TaWMo2Si8 in Pmmm by r²SCAN+SOC -> cell volume V 163.7 Å³, number of atoms in the cell 12
Ir$_3$CuN in Pm$\bar{3}$m by vdW-DF-C09 -> cell volume V 65.03 Å³, number of formula units Z 1
rock-salt HfN in Fm-3m by CHGNet 0.3.0 (machine-learned potential) -> cell volume V (Z = 4) 93.11 Å³
ScIn$_2$YN$_4$ in C2/m by DFT-PBEsol -> cell volume V (Z = 2) 201.7 Å³
HfZrGe2O8 in Pm by DFT-PBEsol -> cell volume V 135.2 Å³, number of formula units Z 1, volume per atom 11.27 Å³
B2 MgY in Pm-3m by DFT-PBE -> cell volume V (Z = 1) 54.82 Å³
RaCuFeCmO$_5$ in P4mm by r²SCAN+U -> cell volume V (9 atoms) 122.6 Å³, volume per atom 13.62 Å³
LiVRhTl in F$\bar{4}$3m by DFT-HSE06 -> cell volume V (16 atoms) 238.9 Å³
CdAs2 in I4122 by DFT-r2SCAN -> cell volume V 305.4 Å³, number of atoms in the cell 12, volume per atom 25.45 Å³
WSSe in P$\bar{6}$m2 by PBE+D3(BJ) -> cell volume V (Z = 4) 223.1 Å³
In$_3$P$_2$As in C222$_1$ by PET-OMat-S (machine-learned potential) -> cell volume V 659.3 Å³, number of formula units Z 4
LiY$_2$RuI$_2$ in P$\bar{3}$m1 by r²SCAN+rVV10 -> cell volume V (6 atoms) 161.0 Å³
Ru2Be3 in P4/mbm by DFT-r2SCAN -> cell volume V 99.40 Å³, number of formula units Z 2
LiSnP in P6$_3$mc by PET-OMat-S (machine-learned potential) -> cell volume V 123.9 Å³, number of formula units Z 2
Hg$_2$Sb$_2$Te$_5$ in P$\bar{3}$m1 by PBE+D3(BJ) -> cell volume V (9 atoms) 266.3 Å³
BiU$_2$O$_2$ in I4/mmm by DFT-r2SCAN -> cell volume V 201.9 Å³, number of atoms in the cell 10, volume per atom 20.19 Å³
Ga$_7$AlAs$_7$Bi in R3m by DFT-r2SCAN -> cell volume V (hexagonal axes, 48 atoms) 1145 Å³
MgLa$_3$N in Pm$\bar{3}$m by TPSS -> cell volume V 136.9 Å³, number of formula units Z 1
ordered W$_{0.5}$Mo$_{0.5}$Te$_2$ in P$\bar{6}$m2 by rev-vdW-DF2 -> cell volume V 152.4 Å³, number of atoms in the cell 6, volume per atom 25.40 Å³
LiBa$_3$Ru in P6$_3$/mmc by r²SCAN+rVV10 -> cell volume V (10 atoms) 397.0 Å³
zinc blende indium(III) phosphide in F$\bar{4}$3m by DFT (LDA) -> cell volume V 198.5 Å³, number of formula units Z 4
NiIr$_5$ in P$\bar{6}$m2 by PET-OMat-S (machine-learned potential) -> cell volume V (6 atoms) 84.29 Å³
CsScHf$_3$N$_5$ in R3m by DFT-r2SCAN -> cell volume V (hexagonal axes) 411.3 Å³, number of atoms in the cell 30
L12 FePt$_3$ in Pm$\bar{3}$m by SCAN+rVV10 (remark: not the ground state) -> cell volume V 56.54 Å³, number of formula units Z 1, volume per atom 14.14 Å³